formula; space group; method; remark; result
InGaN₂; P-4m2, no. 115; PET-MAD-S 1.6 (machine-learned potential); -; unit-cell volume (4 atoms) 53.45 Å³
ZrTi₄N₅; R-3m, no. 166; DFT (r2SCAN); -; "unit-cell volume (hexagonal axes) 299.7 Å³; number of atoms in the cell 30; volume per atom 9.990 Å³"
FeAl; R-3m, no. 166; MEAM (force field); not the ground state; "unit-cell volume (hexagonal axes) 81.11 Å³; number of formula units Z 3"
Fe₄Co₃Pt; Im-3m, no. 229; r2SCAN+rVV10; -; "unit-cell volume 193.9 Å³; number of formula units Z 2"
PtIn₂; I4/mcm, no. 140; DFT (PBEsol); -; "unit-cell volume 240.7 Å³; number of atoms in the cell 12; volume per atom 20.06 Å³"
Sr₃BiI₃; Pm-3m, no. 221; r2SCAN+rVV10; -; "unit-cell volume 297.6 Å³; number of atoms in the cell 7; volume per atom 42.51 Å³"
Mg₃IrGa; Pmmn, no. 59; DFT (r2SCAN); -; unit-cell volume (10 atoms) 184.9 Å³
Ni₂SnSb; P-6m2, no. 187; HISS+SOC; -; unit-cell volume (4 atoms) 66.24 Å³
BaZrO3; P21/m; PET-OMAD-S (machine-learned potential); -; "unit-cell volume (Z = 2) 215.9 Å³; volume per atom 21.59 Å³"
Nb₃Cd; Pm-3n, no. 223; DFT (PBEsol); -; unit-cell volume (Z = 2) 143.3 Å³
alpha-BaB₂O₄; -; r2SCAN+rVV10; -; unit-cell volume (hexagonal axes, 126 atoms) 1745 Å³
RuBiO₃; Pm-3m, no. 221; DFT (PBEsol); -; "unit-cell volume (Z = 1) 60.52 Å³; volume per atom 12.10 Å³"
Gd₄Si₃S₁₂; P2₁/c, no. 14; DFT (r2SCAN); -; "unit-cell volume 1788 Å³; number of atoms in the cell 76; volume per atom 23.52 Å³"
ZrPd5; Cmmm; mBEEF; -; "unit-cell volume 186.2 Å³; number of formula units Z 2"
FeCoNi₄; Pmm2, no. 25; BEEF-vdW; -; "unit-cell volume (6 atoms) 67.11 Å³; volume per atom 11.18 Å³"
VIr₂Al₈; Immm, no. 71; DFT (PBEsol); -; unit-cell volume (22 atoms) 327.6 Å³
CaTa₂O₆; P-3, no. 147; DFT (r2SCAN); -; "unit-cell volume (Z = 1) 119.6 Å³; volume per atom 13.29 Å³"
Be₃Al; P-6m2, no. 187; DFT (PBEsol); -; "unit-cell volume 43.19 Å³; number of atoms in the cell 4; volume per atom 10.80 Å³"
NbMoS₄; Pmn2₁, no. 31; GFN1-xTB (tight binding); -; "unit-cell volume 201.0 Å³; number of atoms in the cell 12"
GaIrO₄; Cmmm, no. 65; DFT (r2SCAN); -; "unit-cell volume 124.6 Å³; number of formula units Z 2"
MnB₄; Pnnm, no. 58; DFT (r2SCAN); -; unit-cell volume (Z = 2) 72.00 Å³
Zn₃Ge; P6₃/mmc, no. 194; PET-OMat-S (machine-learned potential); -; "unit-cell volume (8 atoms) 132.8 Å³; volume per atom 16.60 Å³"
HfNbZr2Ti2N6; Amm2; RPBE; -; "unit-cell volume 271.4 Å³; number of atoms in the cell 24"
HfZrN₂; P-6m2, no. 187; DFT (r2SCAN); -; "unit-cell volume 47.15 Å³; number of formula units Z 1"
Ga4C; P-43m; DFT-LDA; -; "unit-cell volume 75.33 Å³; number of atoms in the cell 5; volume per atom 15.07 Å³"
BaAlRhO₄; P4/nmm, no. 129; DFT (r2SCAN); -; "unit-cell volume 173.7 Å³; number of atoms in the cell 14"
cubic MnZrF6; Fm-3m; r2SCAN+U; -; unit-cell volume (Z = 4) 561.6 Å³
bcc Pt; -; MS2; -; unit-cell volume (2 atoms) 30.18 Å³
ScNb₃C₃; P4₂/mnm, no. 136; DFT (r2SCAN); -; "unit-cell volume 370.2 Å³; number of atoms in the cell 28"
Y₂SiTe; P4/mmm, no. 123; PET-OMAD-S (machine-learned potential); -; "unit-cell volume 104.1 Å³; number of atoms in the cell 4"
Cd₅Zn₂S₇; R3m, no. 160; DFT-LDA; -; "unit-cell volume (hexagonal axes, Z = 3) 952.9 Å³; volume per atom 22.69 Å³"
Zr₄NiGa; P4/mcc, no. 124; r2SCAN+rVV10; -; "unit-cell volume 230.8 Å³; number of formula units Z 2; volume per atom 19.23 Å³"